With r²SCAN, we obtain for GaCu2HoSr2O7 (space group Ima2, orthorhombic) a Neel temperature without 4f moments of 226 K, a mean field temperature without 4f moments of 385 K, a Curie Weiss temperature without 4f moments of -323 K, a magnon bandwidth of 441 meV and a fastest magnon speed of 140 km/s.